## orthorhombic Ti<sub>3</sub>N<sub>4</sub> [Pnma]
r2SCAN results
cell volume V (Z = 4): 279.2 Å³

## tetragonal Ti<sub>5</sub>PbSi<sub>2</sub> [I4/mcm]
r2SCAN results
cell volume V (Z = 4): 539.9 Å³
volume per atom: 16.87 Å³

## orthorhombic CoNi<sub>3</sub>Cu<sub>4</sub> [Fmm2]
PBEsol results
cell volume V (32 atoms): 348.2 Å³

## Mg2LaCu2 [I4/mmm]
r2SCAN results
cell volume V: 210.8 Å³
number of atoms in the cell: 10
volume per atom: 21.08 Å³